When CsTiBO4 (space group Imm2) is calculated with r2SCAN, the cell volume V (Z = 4) is 427.0 Å³.

We ran r2SCAN on Zr2InN (space group P63/mmc) and found that its cell volume V is 139.7 Å³ and its number of formula units Z is 2.

We ran PBE on CrNb3S6 (space group P6322) and found that its cell volume V (20 atoms) is 352.8 Å³ and its volume per atom is 17.64 Å³.

We ran r2SCAN on Zr2TiPtSi4 (space group Pm) and found that its cell volume V is 128.9 Å³ and its number of atoms in the cell is 8.

We ran PBE on NbCrN2 (space group Pmm2) and found that its cell volume V (Z = 1) is 38.72 Å³.

We ran HSE06 on In4GeSb2Te (space group I-42m) and found that its cell volume V (16 atoms) is 543.5 Å³.

We ran r2SCAN on MgTaIr2 (space group P4/mmm) and found that its cell volume V (4 atoms) is 62.52 Å³.

We ran optB88-vdW on Sn4S2Se5Te (space group P3m1) and found that its cell volume V (12 atoms) is 330.3 Å³.

When BaPtZnGa2 (space group I-4m2) is calculated with HSE06, the cell volume V (Z = 2) is 220.8 Å³.

When RuAl2 (space group I4/mmm) is calculated with PET-OMat-S (machine-learned potential), the cell volume V (Z = 2) is 84.05 Å³.

When Sr2BN2Br (space group R-3m) is calculated with r2SCAN, the cell volume V (hexagonal axes, Z = 3) is 391.0 Å³.

We ran RPBE on NaAgO (space group F-43m) and found that its cell volume V is 196.3 Å³, its number of atoms in the cell is 12 and its volume per atom is 16.36 Å³.

When LiAuZn2Ge (space group I4mm) is calculated with PET-OMat-S (machine-learned potential), the cell volume V is 180.3 Å³, the number of atoms in the cell is 10 and the volume per atom is 18.03 Å³.

When zinc-blende TiC (space group F-43m) is calculated with PBEsol, the cell volume V is 102.9 Å³ and the number of atoms in the cell is 8.

We ran HSE06 on ice XI (dihydrogen monoxide) and found that its cell volume V is 247.4 Å³ and its number of atoms in the cell is 24.

When MnTlNiO4 (space group Imma) is calculated with PBE+U, the cell volume V (28 atoms) is 347.5 Å³.

We ran r2SCAN+rVV10 on Tl3SeAt (space group R-3m) and found that its cell volume V (hexagonal axes, Z = 6) is 1067 Å³.

We ran r2SCAN+rVV10 on Ca12P6N (space group R-3) and found that its cell volume V (hexagonal axes, 57 atoms) is 1516 Å³.

We ran r2SCAN+U on AgMnF4 (space group P21/c) and found that its cell volume V is 156.2 Å³, its number of formula units Z is 2 and its volume per atom is 13.02 Å³.

We ran optB88-vdW on skutterudite iridium triantimonide and found that its cell volume V is 858.1 Å³ and its number of atoms in the cell is 32.

We ran MS-PBEl on SrGaAlS4 (space group P4/nbm) and found that its cell volume V (Z = 2) is 343.8 Å³ and its volume per atom is 24.56 Å³.

We ran r2SCAN+rVV10 on SiTeS (space group I212121) and found that its cell volume V is 333.1 Å³ and its number of atoms in the cell is 12.

When titanium trialuminide (TiAl3) (space group P63/mmc) is calculated with r2SCAN, the cell volume V is 124.5 Å³, the number of formula units Z is 2 and the volume per atom is 15.57 Å³.

When Sr3SnOSe4 (space group Pca21) is calculated with r2SCAN, the cell volume V (Z = 4) is 985.3 Å³.

We ran r2SCAN on V6Ge2B (space group P-62m) and found that its cell volume V is 114.8 Å³ and its number of atoms in the cell is 9.

When Be3CdO4 (space group Amm2) is calculated with PBE, the cell volume V is 155.6 Å³ and the number of formula units Z is 2.

When CaMg3Nb5 (space group P21/m) is calculated with r2SCAN, the cell volume V is 771.1 Å³, the number of atoms in the cell is 36 and the volume per atom is 21.42 Å³.

When TiFeH2 (space group Cmmm) is calculated with r2SCAN, the cell volume V is 122.7 Å³ and the number of formula units Z is 4.

We ran r2SCAN on Sc11Pt4Au9 (space group Cmmm) and found that its cell volume V is 905.3 Å³ and its number of atoms in the cell is 48.

When FeGaN2 (space group I-42d) is calculated with r2SCAN, the cell volume V is 181.1 Å³, the number of formula units Z is 4 and the volume per atom is 11.32 Å³.

We ran PET-OMat-S (machine-learned potential) on Cu5Al6 (space group Immm) and found that its cell volume V (22 atoms) is 307.0 Å³.

We ran r2SCAN on Cu3Ga3SiSe8 (space group P-4) and found that its cell volume V is 336.6 Å³ and its number of atoms in the cell is 15.